First-principles data

TaNb2Mo3Co15Pt3 (P1)
functional: PET-OMat-S (machine-learned potential)
unit cell volume (24 atoms): 299.7 Å³
volume per atom: 12.49 Å³

InGa2Sc3N6 (Amm2)
functional: DFT-PBEsol
unit-cell volume (24 atoms): 304.8 Å³